Calculated properties

Compound  Symmetry  Method  Result
Bi2MgPtO6  P21/c  r²SCAN  ω_max 641 cm^-1; ⟨ωph⟩ 317 cm^-1; equivalent Debye temperature for the first phonon frequency moment 608 K; max. phononic bandgap width 18 cm^-1; ZPE 59.0 meV per atom; gravimetric heat capacity at constant volume (298 K) 0.273 J/g·K
triclinic GeSbF5  P1  r2SCAN+rVV10  ω_max 613 cm^-1; highest LO phonon frequency at Γ 613 cm^-1; ⟨ωph⟩ 230 cm^-1; equivalent Debye temperature for the first phonon frequency moment 441 K; max. phononic bandgap width 6 cm^-1; ZPE 42.8 meV per atom
Ho2Cu2In  P4/mbm  r²SCAN  ω_max 186 cm^-1; ⟨ωph⟩ 109 cm^-1; equivalent Debye temperature for the first phonon frequency moment 209 K; max. phononic bandgap width 25 cm^-1; ZPE 20.2 meV per atom; gravimetric heat capacity at constant volume (298 K) 0.213 J/g·K